Computed values

Cd$_2$O$_4$Sn (space group Pbam), shear strain of +2.4% between the [001] and [010] directions | CHGNet 0.3.0+D3(BJ) (machine-learned potential) | lowest optical phonon frequency at Γ (imaginary shown as negative) 57.96 1/cm
AlAsIn$_4$P$_4$ (space group I$\bar{4}$m2) | PBEsol | lowest optical phonon frequency at Γ (imaginary shown as negative) 46.48 1/cm